Simulation summary

kesterite ZnAg₂GeS₄ (temperature: 300) was studied in Boltzmann equation in the hybrid HSE06, where its average lattice thermal conductivity at 300 K from the Boltzmann transport equation (HSE06) equals 1.10 W/mK, its lowest principal lattice thermal conductivity (LTC) at 300 K from an HSE06 phonon BTE calculation equals 1.03 W/mK, its ratio of largest to smallest principal lattice thermal conductivity at 300 K from the phonon Boltzmann equation at the HSE06 level equals 1.11, its mean relative phonon linewidth at 300 K (BTE, HSE06) equals 3.96 % and its wave-like tunneling fraction of κ_L at 300 K from the Boltzmann transport equation with HSE06 equals 10.29 %.
Within Boltzmann equation in the hybrid HSE06, In₅P₃Te₃ (Pc, no. 7) (temperature: 300) is found to have an average lattice thermal conductivity at 300 K from the Boltzmann transport equation (HSE06) of 3.13 W/mK, a HSE06 lattice thermal conductivity along the least conductive direction at 300 K of 1.95 W/mK, a ratio of largest to smallest principal lattice thermal conductivity at 300 K from the phonon Boltzmann equation at the HSE06 level of 2.04, a mean relative phonon linewidth at 300 K (BTE, HSE06) of 0.79 % and a wave-like tunneling fraction of κ_L at 300 K from the Boltzmann transport equation with HSE06 of 2.39 %.